{"formula": "CaZn4Te5", "sg": "I-4m2, no. 119", "xc": "SCAN", "hole mass (harmonic mean over directions) [m_e]": 0.606}
{"formula": "SrNi2SnSb", "sg": "P4/nmm, no. 129", "xc": "r2SCAN", "permittivity at 633 nm (ε1)": -4.2, "permittivity at 633 nm (ε2)": 10}
{"formula": "CrMnRuSb", "sg": "F-43m, no. 216", "xc": "r2SCAN", "formation energy [eV/atom]": -0.10}
{"formula": "NiCuP2", "sg": "P-3m1", "xc": "AM05", "density of states within about 0.4 eV of the Fermi level [states/eV per atom]": 0.342}
{"formula": "La3Ni7Cu2", "sg": "R-3m, no. 166", "xc": "r2SCAN", "states at the Fermi level per eV per atom of its element (La 5d)": 0.59, "states at the Fermi level per eV per atom of its element (La 4f)": 0.070, "states at the Fermi level per eV per atom of its element (Ni 3d)": 0.45, "states at the Fermi level per eV per atom of its element (Cu 3d)": 0.10}
{"formula": "tetragonal Ti5Se4(110) on top of cubic Mo3Ge(100)", "xc": "r2SCAN+rVV10", "work of separation [J/m²]": 1.81, "shortest distance across [Å]": 2.42, "contact potential [eV]": -0.41}
{"formula": "LaI2F", "sg": "I4/m, no. 87", "xc": "r2SCAN+rVV10", "shear modulus [GPa]": 7, "Young's modulus [GPa]": 19}
{"formula": "cubic perovskite cesium lead chloride", "case": "+1% biaxial strain in the (001) plane, other dimensions held", "xc": "r2SCAN", "energy relative to the unstrained cell [meV/atom]": 1.098, "mean in-plane stress, positive in tension [GPa]": 0.625}
{"formula": "Ba7Au2In2", "sg": "Cmmm", "xc": "r2SCAN", "states at the Fermi level [per eV per atom]": 1.02}
{"formula": "α-strontium germanate", "case": "negative charge carriers (e⁻)", "xc": "r2SCAN + SOC", "Seebeck coefficient at 300 K (doping 1e+18 per cm³) [μV/K]": -391, "Seebeck coefficient at 300 K (doping 1e+19 per cm³) [μV/K]": -201, "Seebeck coefficient at 300 K (doping 1e+20 per cm³) [μV/K]": -62}
{"formula": "NaAgHgCl4", "sg": "Imma", "xc": "r2SCAN+rVV10", "field gradient Vzz (Na) [×10²¹ V/m²]": -0.21, "field gradient's asymmetry (Na)": 0.85, "quadrupole coupling size (Na) [MHz]": 0.534, "highest NQR line (Na) [MHz]": 0.298, "field gradient Vzz (Ag) [×10²¹ V/m²]": -6.63}
{"formula": "Pb5(PO4)3Br", "sg": "P63/m", "xc": "r2SCAN", "field gradient Vzz (P) [×10²¹ V/m²]": 1.74, "field gradient's asymmetry (P)": 0.66, "field gradient Vzz (Br) [×10²¹ V/m²]": 1.58, "field gradient's asymmetry (Br)": 0.00, "quadrupole coupling size (Br) [MHz]": 11.8, "highest NQR line (Br) [MHz]": 5.90}
{"formula": "CuAlSTe", "sg": "I2_12_12_1, no. 24", "case": "point defect Cd_Al, 1 in 8", "xc": "MACE-MPA-0 (machine-learned potential)", "substitution energy [eV]": 0.70}
{"formula": "1T-vanadium disulfide", "xc": "r2SCAN+rVV10", "site moments (V) [μB]": 1.04, "site moments (S) [μB]": -0.10}
{"formula": "NaTlIrF6", "sg": "P-31c, no. 163", "xc": "r2SCAN", "magnetisation [T]": 0.071}
{"formula": "cubic BaF2", "sg": "Fm-3m", "case": "Cl on F's site", "xc": "r2SCAN with HSE06 band edges", "remark": "further charges may be stable", "unpaired electrons (charge +3)": 1, "unpaired electrons (charge +2)": 0.00, "unpaired electrons (charge 0)": 0.00, "unpaired electrons (charge -1)": 1}
{"formula": "a-Te43As27Ge20Si10", "xc": "HSE06", "remark": "a learned potential made the glass", "calculated gap without tail states [eV]": 1.426}
{"formula": "Sc2CrRh5B2", "sg": "P4/mbm, no. 127", "xc": "r2SCAN", "interband ε2 (0.5 eV)": 66, "interband ε2 (0.75 eV)": 62, "interband ε2 (1 eV)": 34, "interband ε2 (1.25 eV)": 28, "interband ε2 (1.5 eV)": 27, "interband ε2 (2 eV)": 22}
{"formula": "La3Mg7Tl4", "sg": "C2/m, no. 12", "xc": "r2SCAN", "phonon-limited resistivity at 300 K along the best direction in r2SCAN [μΩ cm]": 38.80}
{"formula": "C12H6MnN2O4", "sg": "C2/c, no. 15", "xc": "r2SCAN+rVV10", "mean Bader charge (Mn) [e]": 1.60, "mean Bader charge (C) [e]": 0.46, "mean Bader charge (O) [e]": -1.28, "mean Bader charge (N) [e]": -1.33, "mean Bader charge (H) [e]": 0.11}
{"formula": "YAuZn3", "sg": "P2_1/m, no. 11", "xc": "r2SCAN", "field gradient Vzz (Y) [×10²¹ V/m²]": 3.83, "field gradient's asymmetry (Y)": 0.26}
{"formula": "Al4N3P", "sg": "Cm, no. 8", "xc": "PET-OMAD-S (machine-learned potential)", "shear modulus (Hill average) [GPa]": 69.49, "Young's modulus (Hill average) [GPa]": 180.5, "Poisson's ratio (Hill average)": 0.298, "Vickers hardness (empirical estimate) [GPa]": 10.49, "longitudinal speed of sound in a polycrystal [km/s]": 9.020, "transverse speed of sound in a polycrystal [km/s]": 4.834}
{"formula": "ordered Ga0.5Al0.5Sb", "sg": "R3m, no. 160", "xc": "HSE06", "calculated band gap [eV]": 1.05}
{"formula": "Na3Ag2AuF6", "sg": "C2/m", "case": "-0.8% biaxial strain in the (001) plane", "xc": "PBEsol", "calculated band gap [eV]": 1.95}